Simulation summary

Crystal, Space group, Theory, Remark, Result
HfIrGe, Pnma, "r2SCAN, quasi-harmonic to first order, at constant pressure, with the electrons' part, if any", -, heat capacity at constant pressure at 300 K by r2SCAN 73.8 J/(mol K)
La3O4Br, Cmcm, r²SCAN, -, isochoric heat capacity (50 K) 49.6 J/(mol K); isochoric heat capacity (100 K) 99.2 J/(mol K); isochoric heat capacity (200 K) 153.6 J/(mol K); isochoric heat capacity (298 K) 174.4 J/(mol K); isochoric heat capacity (600 K) 192.8 J/(mol K); isochoric heat capacity (1000 K) 196.8 J/(mol K)
TaAuAl₂, P4/mmm, r²SCAN, -, energy above hull 99 meV/atom; cohesive energy 4.97 eV/atom; states at Fermi level 0.32 per eV per atom; unenhanced Sommerfeld coefficient 3.00 mJ/(mol K²); density 11.19 g/cm³; formation energy with spin-orbit coupling -0.345 eV/atom
NbWMo2, F-43m, r²SCAN, -, energy above hull 41 meV/atom; cohesive energy 6.48 eV/atom; states at Fermi level 0.47 per eV per atom; unenhanced Sommerfeld coefficient 4.48 mJ/(mol K²); density 12.01 g/cm³; formation energy with spin-orbit coupling -0.059 eV/atom
MnCo4, I4/m, r²SCAN, -, energy above hull 106 meV/atom; cohesive energy 4.41 eV/atom; states at Fermi level 0.67 per eV per atom; unenhanced Sommerfeld coefficient 7.90 mJ/(mol K²); density 8.43 g/cm³
"Zr-Cu metallic glass (35 at.% Cu, balance Zr)", -, r²SCAN, a learned potential made the glass, states at Fermi level 0.94 per eV per atom; bare Sommerfeld coefficient 2.6 ×10⁻⁴ k_B/K per atom
"co-substituted AuSn₄ (Pt on 1/4 Au sites, Bi on 6/16 Sn sites)", -, r²SCAN, it fails the test of stability, volume change on forming from the elements -2.78 %; heat of formation -0.0806 eV/atom; energy above competing phases 0.0767 eV/atom
Mn₃Fe₄, I4/mmm, r²SCAN, -, energy above hull 62 meV/atom; cohesive energy 3.99 eV/atom; states at Fermi level 0.75 per eV per atom; unenhanced Sommerfeld coefficient 12.32 mJ/(mol K²); density 7.29 g/cm³